DFT results

Formula, Space group, System, Functional, Mean IS (vs. InSb) [mm/s]
Ca2Rh4CuSb3 (calcium rhodium copper antimonide), P-4m2, Sb-121 Moessbauer spectrometry, DFT (r2SCAN), 1.96
MnPdSb6 (manganese palladium antimonide), C2/m, Sb-121 Moessbauer spectrometry, r2SCAN+rVV10, -1.34